DFT results

When W3MoS12 in P4/mmm is calculated with PET-MAD-S 1.6 (machine-learned potential), the unit-cell volume is 405.4 Å³, the number of atoms in the cell is 16 and the volume per atom is 25.34 Å³.
We ran optPBE-vdW on Ca2LaPt2PdPb3 in Amm2 and found that its unit cell volume is 444.9 Å³ and its number of formula units Z is 2.
When CaGa$_{2}$S$_{4}$ in Imma is calculated with r2SCAN meta-GGA, the unit-cell volume (28 atoms) is 588.8 Å³ and the volume per atom is 21.03 Å³.
When H2InFeO4 in Pm is calculated with DFT-LDA, the unit cell volume (Z = 1) is 76.17 Å³.
When KGeSi$_{2}$As$_{3}$ in C2/m is calculated with r2SCAN+rVV10, the unit cell volume is 721.8 Å³ and the number of formula units Z is 4.
We ran r2SCAN meta-GGA on Na$_{3}$BiO$_{4}$ in Pmn2$_{1}$ and found that its unit-cell volume is 266.9 Å³ and its number of atoms in the cell is 16.
When Cs$_{4}$SnS$_{4}$ in P-43m is calculated with PET-MAD-S 1.6 (machine-learned potential), the volume of the unit cell (9 atoms) is 345.1 Å³.
When Ge$_{5}$Si$_{3}$ in P3m1 is calculated with GGA-PBEsol, the unit cell volume is 173.0 Å³ and the number of atoms in the cell is 8.
We ran PET-OMat-S (machine-learned potential) on C1b NiMnSb and found that its cell volume is 206.9 Å³ and its number of formula units Z is 4.
When CuNb$_{2}$AsS$_{2}$ in P-3m1 is calculated with r2SCAN meta-GGA, the unit cell volume (6 atoms) is 107.9 Å³.
We ran GGA-PBEsol on Zr$_{2}$NbRh in P4/mmm and found that its cell volume V (4 atoms) is 73.25 Å³.
When Sc$_{2}$Fe$_{3}$Si$_{4}$ in P2$_{1}$/c is calculated with r2SCAN meta-GGA, the unit cell volume is 244.8 Å³ and the number of formula units Z is 2.
We ran r2SCAN meta-GGA on PtCu in P3m1 and found that its unit-cell volume is 81.95 Å³ and its number of formula units Z is 3.
When W$_{2}$MoO$_{6}$ in P-31m is calculated with r2SCAN meta-GGA, the unit cell volume (9 atoms) is 97.09 Å³.
We ran PET-OMat-S (machine-learned potential) on TiCrCo$_{10}$ in P1 and found that its cell volume V is 133.3 Å³ and its number of formula units Z is 1.
When Na$_{2}$YBiTe$_{3}$Se in Pm is calculated with PET-MAD-S 1.6 (machine-learned potential), the unit cell volume is 247.8 Å³ and the number of atoms in the cell is 8.